Simulation summary

Crystal; Symmetry; Theory; Result
Zn4RhCa; F-43m; r2SCAN meta-GGA; "unit cell volume 373.0 Å³; number of formula units Z 4"
ZnPt3Sr2Sb4; P-4m2; r2SCAN meta-GGA; "unit cell volume 236.2 Å³; number of formula units Z 1; volume per atom 23.62 Å³"
Ce3ONS2; C2/m; r2SCAN meta-GGA; "unit cell volume 611.2 Å³; number of formula units Z 4; volume per atom 21.83 Å³"
Cu3Ru5; Amm2; MACE-MPA-0 (machine-learned potential); unit cell volume (Z = 2) 209.6 Å³
hexagonal Pd2Ge; -; r2SCAN meta-GGA; "unit cell volume 135.5 Å³; number of atoms in the cell 9"
AuSi2P3; Imm2; MACE-MPA-0 (machine-learned potential); "unit cell volume 232.3 Å³; number of formula units Z 2"
SnHf2; I4/mmm; DFT (PBEsol); unit cell volume (Z = 2) 126.9 Å³
Mg3SiO4F2; Pnma; r2SCAN meta-GGA; unit cell volume (40 atoms) 420.4 Å³
Fe2MgBa3O9; P-3m1; r2SCAN meta-GGA; "unit cell volume 184.7 Å³; number of formula units Z 1"
BaCo2Se4; I4/m; r2SCAN+rVV10; "unit cell volume 332.2 Å³; number of formula units Z 2; volume per atom 23.73 Å³"
Ni3CdGe2; P6/mmm; r2SCAN meta-GGA; "unit cell volume 87.78 Å³; number of formula units Z 1"
orthoferrite SmFeO3; -; vdW-DF2; unit cell volume (Z = 4) 250.8 Å³
InGaSb2; C2/m; DFT-LDA; "unit cell volume 195.9 Å³; number of atoms in the cell 8"
GaAl5AgSr; P4mm; rMS-RPBEl; unit cell volume (Z = 1) 165.3 Å³
B2 PtAl; -; MACE-MPA-0 (machine-learned potential); "unit cell volume 29.16 Å³; number of atoms in the cell 2"
Al2HgLi2S5; Cm; r2SCAN meta-GGA; "unit cell volume 839.6 Å³; number of formula units Z 4"
Mo2MgLa4O12; R-3; r2SCAN+U; "unit cell volume (hexagonal axes) 718.8 Å³; number of atoms in the cell 57"
WScAs3; P21/m; r2SCAN+rVV10; "unit cell volume (80 atoms) 1489 Å³; volume per atom 18.61 Å³"
Sc2In2S; R-3m; DFT-LDA; unit cell volume (hexagonal axes, Z = 3) 317.1 Å³
shandite (Pb2Ni3S2); -; r2SCAN meta-GGA; "unit cell volume (hexagonal axes) 373.7 Å³; number of atoms in the cell 21"
AuPd3Mn; C2/c; r2SCAN meta-GGA; "unit cell volume 308.6 Å³; number of formula units Z 4"
GeP2 (germanium diphosphide); Pbam; r2SCAN+rVV10; "unit cell volume 510.0 Å³; number of formula units Z 8"
B3AlNAs3; P3m1; r2SCAN meta-GGA; "unit cell volume 110.2 Å³; number of formula units Z 1; volume per atom 13.78 Å³"
Y3PSb2; Fmmm; DFT (PBEsol); unit cell volume (24 atoms) 633.4 Å³
CrLiAsI; P3m1; PBEsol+U; "unit cell volume (4 atoms) 86.40 Å³; volume per atom 21.60 Å³"
Ni2SeS; P-6m2; DFT (PBE); "unit cell volume 57.87 Å³; number of atoms in the cell 4; volume per atom 14.47 Å³"
W6Ta; C2/m; GFN1-xTB (tight binding); "unit cell volume 234.5 Å³; number of atoms in the cell 14"
PdTa5; P4/mmm; PET-OMAD-S (machine-learned potential); unit cell volume (6 atoms) 103.1 Å³
Al4Ni7Y; Pm; DFT (PBEsol); unit cell volume (12 atoms) 155.1 Å³
CuY2La; P4/mmm; r2SCAN meta-GGA; unit cell volume (Z = 1) 112.6 Å³
In3Ga3P4Sb2; P3m1; GAM; "unit cell volume 325.2 Å³; number of atoms in the cell 12"
AlTa; P63/mmc; r2SCAN meta-GGA; unit cell volume (Z = 2) 68.19 Å³